{"formula": "Be₂As₂O₇", "sg": "P-1, No. 2", "xc": "AFQMC on the volume (with the RPA's size correction)", "volume by AFQMC [Å³ per atom]": 8.63, "correction by AFQMC to the volume [%]": -0.8, "bulk modulus by AFQMC [GPa]": 195}